amorphous Al22.5Si9.9Mg7.1O60.6; r2SCAN+rVV10 (remark: a learned potential made the glass); harmonic specific heat at 100 K: 0.244 J g⁻¹ K⁻¹; harmonic specific heat at 150 K: 0.418 J g⁻¹ K⁻¹; harmonic specific heat at 200 K: 0.568 J g⁻¹ K⁻¹; harmonic specific heat at 250 K: 0.691 J g⁻¹ K⁻¹; harmonic specific heat at room temperature: 0.789 J g⁻¹ K⁻¹; harmonic specific heat at 400 K: 0.928 J g⁻¹ K⁻¹
amorphous Hf24.7Ge8.7O66.7; r2SCAN+rVV10 (remark: a learned potential made the glass); harmonic specific heat at 500 K: 0.361 J g⁻¹ K⁻¹; harmonic specific heat at 600 K: 0.375 J g⁻¹ K⁻¹
amorphous Al33.5Hf5.4O61.1; r2SCAN+rVV10 (remark: a learned potential made the glass); harmonic specific heat at 100 K: 0.173 J g⁻¹ K⁻¹; harmonic specific heat at 150 K: 0.300 J g⁻¹ K⁻¹; harmonic specific heat at 200 K: 0.413 J g⁻¹ K⁻¹; harmonic specific heat at 250 K: 0.505 J g⁻¹ K⁻¹; harmonic specific heat at room temperature: 0.577 J g⁻¹ K⁻¹; harmonic specific heat at 400 K: 0.677 J g⁻¹ K⁻¹
amorphous Zr26.2W5.4O68.5; r2SCAN+rVV10 (remark: a learned potential made the glass); harmonic specific heat at 500 K: 0.496 J g⁻¹ K⁻¹; harmonic specific heat at 600 K: 0.513 J g⁻¹ K⁻¹
amorphous B18.6Si18.6O57.7N5; r2SCAN+rVV10 (remark: a learned potential made the glass); harmonic specific heat at 500 K: 1.08 J g⁻¹ K⁻¹; harmonic specific heat at 600 K: 1.16 J g⁻¹ K⁻¹
amorphous Sn24.3In7.7Ga3.2O64.9; r2SCAN+rVV10 (remark: a learned potential made the glass); harmonic specific heat at 100 K: 0.159 J g⁻¹ K⁻¹; harmonic specific heat at 150 K: 0.237 J g⁻¹ K⁻¹; harmonic specific heat at 200 K: 0.297 J g⁻¹ K⁻¹; harmonic specific heat at 250 K: 0.343 J g⁻¹ K⁻¹; harmonic specific heat at room temperature: 0.376 J g⁻¹ K⁻¹; harmonic specific heat at 400 K: 0.419 J g⁻¹ K⁻¹
amorphous Sb2Se3; r2SCAN+rVV10 (remark: a learned potential made the glass); harmonic specific heat at 500 K: 0.256 J g⁻¹ K⁻¹; harmonic specific heat at 600 K: 0.257 J g⁻¹ K⁻¹
amorphous carbon (mass density 2.484 g cm⁻³); r2SCAN+rVV10 (remark: a learned potential made the glass); harmonic specific heat at 100 K: 0.108 J g⁻¹ K⁻¹; harmonic specific heat at 150 K: 0.245 J g⁻¹ K⁻¹; harmonic specific heat at 200 K: 0.406 J g⁻¹ K⁻¹; harmonic specific heat at 250 K: 0.573 J g⁻¹ K⁻¹; harmonic specific heat at room temperature: 0.734 J g⁻¹ K⁻¹; harmonic specific heat at 400 K: 1.02 J g⁻¹ K⁻¹
iron-boron-phosphorus glass (78 at.% Fe, 10 at.% B and 12 at.% P); DFT (r2SCAN) (remark: a learned potential made the glass); harmonic specific heat at 500 K: 0.491 J g⁻¹ K⁻¹; harmonic specific heat at 600 K: 0.498 J g⁻¹ K⁻¹
amorphous Si31.3Sr3.1O65.6; r2SCAN+rVV10 (remark: a learned potential made the glass); harmonic specific heat at 100 K: 0.256 J g⁻¹ K⁻¹; harmonic specific heat at 150 K: 0.394 J g⁻¹ K⁻¹; harmonic specific heat at 200 K: 0.509 J g⁻¹ K⁻¹; harmonic specific heat at 250 K: 0.605 J g⁻¹ K⁻¹; harmonic specific heat at room temperature: 0.686 J g⁻¹ K⁻¹; harmonic specific heat at 400 K: 0.811 J g⁻¹ K⁻¹
amorphous SiBC:H (5 at.% Si, 53 at.% B, 26 at.% C and 16 at.% H, mass density 2.004 g cm⁻³); r2SCAN+rVV10 (remark: a learned potential made the glass); harmonic specific heat at 500 K: 1.64 J g⁻¹ K⁻¹; harmonic specific heat at 600 K: 1.79 J g⁻¹ K⁻¹
amorphous B46Si31Zr23 oxide; r2SCAN+rVV10 (remark: a learned potential made the glass); harmonic specific heat at 500 K: 0.849 J g⁻¹ K⁻¹; harmonic specific heat at 600 K: 0.907 J g⁻¹ K⁻¹